HSE06+D3 predicts that Pt6S5Br2 [Imm2] has a net moment of 0.00 μB per formula unit.

r2SCAN gives BaCuSi2O6 [P4/mmm] a total spin moment per formula unit of 0.00 μB.

r2SCANh predicts that Mg3PtSiS7 [P63] has a net moment of 0.00 μB/formula unit.

r2SCAN+rVV10 predicts that Ag3SbS3 [P6_3] has a total magnetic moment per formula unit of 0.00 μB.

r2SCAN+rVV10 gives BeW2N4 [R-3m] a net magnetic moment per formula unit of 0.00 μB.

r2SCAN+U gives La4GeV3O16 [C222] (remark: the magnetic order is undecided) a net moment of 1.00 μB per formula unit.

r2SCAN predicts that CdCl2-type NiBr2 has a magnetic moment of 0.00 μB per formula unit.

MS-B86bl gives TiGe [P-6m2] (remark: another spin order may be lower) a net magnetic moment of 1.01 μB per formula unit.

HSE06 gives Ca3PbF8 [Pm-3m] a total spin moment of 0.00 μB/formula unit.

HSE06 gives MnVSb2O8 [Cmmm] (remark: other calculations of this phase find no net moment) a magnetic moment of 6.0 μB/formula unit.

PBEsol+U predicts that RaSrCaFeO6 [F-43m] (remark: another spin order may be lower) has a net magnetic moment of 4.06 μB per formula unit.

r2SCAN predicts that Y6RuO12 [R-3] (remark: the magnetic order is undecided) has a total spin moment of 2.00 μB/formula unit.